Within r²SCAN, Mo3O6F2 (space group P2/m, monoclinic) is found to have a D_calc of 4.66 g cm⁻³, an E_compound − E_competing phases of 101 meV atom⁻¹, an E_coh per atom of 5.42 eV per atom and a D(EF) of 0.18 per eV per atom. Within r²SCAN, Sr4AgO6 (space group C2/c, monoclinic) is found to have a D_calc of 5.41 g cm⁻³, an E_compound − E_competing phases of 95 meV atom⁻¹ and an E_coh per atom of 4.64 eV per atom. Within r²SCAN, W3B2 (space group Immm) (remark: elastically unstable) is found to have a D_calc of 16.3 g cm⁻³. Si0.29As0.39Te0.32 glass was studied in r²SCAN+rVV10 (remark: a learned potential made the glass), where its material density equals 4.394 g cm⁻³, its modulus of elasticity equals 27.755 GPa, its ⟨CN⟩ equals 2.993, its mean bond distance equals 2.490 Å and its formation energy relative to the pure elements equals 0.051 eV per atom. Within r²SCAN+rVV10, YCu2Si2 (space group I4/mmm) is found to have a D_calc of 5.85 g cm⁻³, an E_compound − E_competing phases of -103 meV atom⁻¹, an E_coh per atom of 5.09 eV per atom and a D(EF) of 0.23 per eV per atom. VNa2RbO4 (space group P2_1/m, monoclinic) was studied in r²SCAN+U, where its D_calc equals 3.23 g cm⁻³. Within r²SCAN+U, InNiTlI6 (space group P-1, triclinic) is found to have a D_calc of 4.51 g cm⁻³ and an E_compound − E_competing phases of 28 meV atom⁻¹. Within r²SCAN, monoclinic Nb2Ca2O7 is found to have a D_calc of 4.49 g cm⁻³, an E_compound − E_competing phases of -20 meV atom⁻¹ and an E_coh per atom of 6.56 eV per atom. In experiments on it, the density is 4.39 g/cm³. Within r²SCAN, K2BaGe4B14N14 (space group P1) is found to have a D_calc of 2.62 g cm⁻³, an E_compound − E_competing phases of 39 meV atom⁻¹ and an E_coh per atom of 6.09 eV per atom. Within r²SCAN, Ti3Nb2Mn5 (space group P4/nmm) is found to have a D_calc of 7.32 g cm⁻³, an E_coh per atom of 4.38 eV per atom and a D(EF) of 0.60 per eV per atom. Within r²SCAN+D3, orthorhombic GeS is found to have a D_calc of 4.03 g cm⁻³ and an E_compound − E_competing phases of 14 meV atom⁻¹. In experiments on it, the density is 4.24 g/cm³ (orthorhombic, single crystal, calculated from X-ray cell). Zn0.4B0.39Si0.21O1.405 glass was studied in r²SCAN+rVV10 (remark: a learned potential made the glass), where its material density equals 3.308 g cm⁻³, its modulus of elasticity equals 58.3 GPa, its average coordination number of the cations equals 3.74, its mean bond distance equals 1.705 Å and its formation energy relative to the pure elements equals -2.31 eV per atom. Within r²SCAN+rVV10, GdK3I3Br3 (space group R3, rhombohedral) is found to have a D_calc of 3.58 g cm⁻³, an E_compound − E_competing phases of 60 meV atom⁻¹ and an E_coh per atom of 3.41 eV per atom. Within r²SCAN, Ni4In7Sn (space group P-43m) is found to have a D_calc of 8.185 g cm⁻³, a nearest-neighbor distance averaged over all atoms of 2.659 Å, a lattice parameter along the a axis of 6.169 Å, a mean interatomic distance between tin and its 4 nearest neighbouring atoms of 2.635 Å and a mean interatomic distance between indium and its 4 nearest neighbouring atoms of 2.677 Å. Pd2S3 (space group Pmmn, orthorhombic) was studied in r²SCAN+rVV10, where its D_calc equals 4.84 g cm⁻³, its E_compound − E_competing phases equals 88 meV atom⁻¹ and its E_coh per atom equals 3.91 eV per atom. Within r²SCAN+rVV10, Al2CdSiSb4 (space group I-42m, tetragonal) is found to have a D_calc of 4.80 g cm⁻³, an E_compound − E_competing phases of 44 meV atom⁻¹ and an E_coh per atom of 3.19 eV per atom. amorphous As27Si10Ge9Se54 was studied in r²SCAN+rVV10 (remark: a learned potential made the glass), where its material density equals 4.05 g cm⁻³. Within r²SCAN, Ni2LuMgP2 (space group P-3m1, trigonal) is found to have a D_calc of 6.879 g cm⁻³, a nearest-neighbor distance averaged over all atoms of 2.402 Å, a lattice parameter along the a axis of 3.790 Å, a c-axis lattice parameter of 7.348 Å and an avg. NN distance at the Lu site (14 neighbors) of 3.007 Å. Within r²SCAN+rVV10, GaHg2AgSe4 (space group I-42m, tetragonal) is found to have a D_calc of 6.96 g cm⁻³, an E_compound − E_competing phases of 14 meV atom⁻¹ and an E_coh per atom of 2.68 eV per atom. TaMo3Ir8Co4 (space group Cm) was studied in r²SCAN, where its D_calc equals 17.12 g cm⁻³, its nearest-neighbor distance averaged over all atoms equals 2.608 Å, its lattice parameter along the a axis equals 10.80 Å, its b-axis length equals 8.626 Å, its c-axis lattice parameter equals 5.377 Å and its conventional unit-cell parameter β equals 119.8 degrees. Mn2FeSn3 (space group Cmmm) was studied in r²SCAN, where its D_calc equals 7.44 g cm⁻³. Co4GaGe3 (space group R3) was studied in r²SCAN, where its D_calc equals 8.87 g cm⁻³, its E_compound − E_competing phases equals 39 meV atom⁻¹, its E_coh per atom equals 4.26 eV per atom and its D(EF) equals 0.19 per eV per atom. Within r²SCAN, Al2MnCr3 (space group P4/mmm, tetragonal) is found to have a D_calc of 5.50 g cm⁻³, an E_coh per atom of 3.62 eV per atom and a D(EF) of 0.38 per eV per atom. alpha-Fe2O3 (space group R-3c, rhombohedral) was studied in r²SCAN, where its D_calc equals 5.32 g cm⁻³ and its E_coh per atom equals 5.26 eV per atom. In the lab, it shows a density of 5.2 g/cm³ (haematite) and a cohesive energy of 2402 kJ/mol, or 4.979 eV per atom (atomisation enthalpy at 298 K, from tabulated formation and atomisation enthalpies, thermochemical cycle).